DFT results

compound & symmetry & theory & remark & result \\
\hline
RuRh5 & P4/mmm, tetragonal & DFT-r2SCAN & - & unit-cell volume (Z = 1) 82.08 Å³ \\
LiPbPuBr6 & P-31c, trigonal & r2SCAN+rVV10 & - & volume of the unit cell (Z = 2) 572.6 Å³ \\
AuBe5-type UPt5 & - & rVV10 & doubtful & unit cell volume (Z = 4) 432.5 Å³ \\
Rh2PdZn3 & P4/mmm, tetragonal & optPBE-vdW & - & unit cell volume (6 atoms) 84.87 Å³ \\
Ca(OH)F & P213 & DFT-r2SCAN & - & unit-cell volume (16 atoms) 183.7 Å³ \\
TcN & Pm-3m, cubic & DFT-r2SCAN & - & cell volume 64.86 Å³; number of atoms in the cell 6 \\
Li7SbO6 & R3 & MACE-MPA-0 (machine-learned potential) & - & unit cell volume (hexagonal axes, 42 atoms) 403.8 Å³ \\
Hf2ZrTaFe8 & P3m1, trigonal & DFT-r2SCAN & - & volume of the conventional unit cell 172.7 Å³; number of formula units Z 1; volume per atom 14.39 Å³ \\
CuAl3 & C2/c & r2SCAN+SOC & - & unit-cell volume (16 atoms) 235.1 Å³; volume per atom 14.69 Å³ \\
SrMn2O4 & P-1, triclinic & r2SCAN+U+rVV10 & - & unit cell volume 96.53 Å³; number of atoms in the cell 7 \\
BePb3STe3 & R3m & DFT-HSE06 & - & unit cell volume (hexagonal axes) 821.3 Å³; number of formula units Z 3 \\
TiTaCoAl3 & Amm2 & PET-OMat-S (machine-learned potential) & - & unit cell volume (12 atoms) 179.8 Å³; volume per atom 14.98 Å³ \\
Sr2ZrTiO6 & I4/m, tetragonal & rigid-ion Morse (force field) & - & cell volume V 262.0 Å³; number of formula units Z 2 \\
Sr2RuInO6 & Fm-3m, cubic & SCAN+rVV10 & not the ground state & cell volume V (40 atoms) 523.2 Å³ \\
B2AsSb & R3m & DFT-PBE & - & unit cell volume (hexagonal axes) 194.5 Å³; number of formula units Z 3 \\
YInAl2N4 & P2/m, monoclinic & PET-OMAD-S (machine-learned potential) & - & conventional cell volume 86.40 Å³; number of formula units Z 1 \\